DFT results

According to r2SCAN, CuMg3O4 (space group Cmmm) has a magnetization M of 0.0 μB/atom.

At the PBEsol level, Hf5Al2 (space group C2/m) (under an applied pressure of 6 GPa) shows a cell volume per atom of 19 A^3/atom.

According to r2SCAN, La3AuGa2 (space group P4/mmm) (under biaxial strain of -2.25% in the (001) plane, other dimensions fixed) has a lowest optical phonon frequency at Γ (imaginary shown as negative) of 49.80 cm-1.

According to HSE06, BaSeF6 (space group R-3m) has a calculated minimum direct energy gap of 5.56 eV and a bandgap calculated with spin–orbit coupling (SOC) of 5.37 eV.

At the r2SCAN+rVV10 level, amorphous Nb0.4Ta0.3Ti0.3O2.35 (remark: a learned potential made the glass; this method failed its lab check; its conductivities tend to be low) shows a harmonic Allen-Feldman heat conductivity at 300 K of 0.811 W/(m K) and a thermal diffusivity coefficient at 300 K of 0.354 mm²/s.

According to LDA, Ti4ZnCoN2 (space group Amm2) (under biaxial strain of +2.4% in the (010) plane, other dimensions fixed) has a density of electronic states g(E) within roughly 0.2 eV on either side of the Fermi level of 0.650 states/eV per atom.

According to r2SCAN+rVV10, Pb3Se2S (space group Immm) has a zz component of the Se electric-field-gradient tensor in its principal axis system of -0.92 ×10²¹ V/m², an EFG asymmetry parameter η at the Se site of 0.39, a zz component of the S electric-field-gradient tensor in its principal axis system of 0.78 ×10²¹ V/m², an EFG asymmetry parameter η at the S site of 0.39, a modulus of the sulfur nuclear quadrupole coupling e²Qq/h of 1.30 MHz and a position of the highest-frequency peak in the sulfur NQR spectrum of 0.667 MHz.

At the r2SCAN+rVV10 and r2SCAN level, C2H3AgN4 (space group C2/c) shows a Fröhlich α (electrons) of 3.02, an e⁻ polaron binding energy of 59 meV, an electron polaron mass of 3.4 m₀, a hole–LO-phonon Fröhlich coupling αh of 5.33, a polaron binding energy for holes of 101 meV and a mean energy of the longitudinal polar phonons of 19 meV.

According to r2SCAN+rVV10, Fm-3m HfC(100) on F-43m ZnTe(110) (remark: this method failed a lab check: work of separation) has a work of separation (WoS) of 0.61 J m-2.

At the r2SCAN level, Sr2CeZrO6 (space group P2_1/c) shows a zz component of the Zr electric-field-gradient tensor in its principal axis system of 1.86 ×10²¹ V/m², an EFG asymmetry parameter η at the Zr site of 0.57, a modulus of the zirconium nuclear quadrupole coupling e²Qq/h of 7.93 MHz and a position of the highest-frequency peak in the zirconium NQR spectrum of 2.25 MHz.

According to r2SCAN, HfTaNb2C4 (space group P2/m) has an interband part of Im ε(ω) at a photon energy of 3 eV of 8.0 and an interband part of Im ε(ω) at a photon energy of 5 eV of 13.

At the MS-B86bl level, NbMoF6 (space group P4/mmm) (remark: doubtful: it includes the strain energy of another functional's geometry) shows a formation energy from the elements of -2.3 eV atom⁻¹.

At the HSE06 level, Ca2Cu(PO4)2 (space group P-1) (remark: with a line 85% as strong at 1052 cm⁻¹) shows a strongest IR-active phonon frequency from the HSE06 hybrid functional of 1006 cm-1.

At the r2SCAN+rVV10 level, Cs6CaS4 (space group P6_3mc) shows a formation energy from the elements of -1.5 eV atom⁻¹.

According to r2SCAN+rVV10, KGaGeSe4 (space group I-4) has a shear modulus μ of 10.2 GPa and an elastic modulus (E) of 26.3 GPa.

According to HSE06, Pb replacing Bi (PbBi) in ScTl2BiS4 (space group P2/m) (substitution level 1/4) has a calculated maximum gap around the Fermi energy of 1.162 eV and a calculated energy gap between occupied and unoccupied states of 0.000 eV.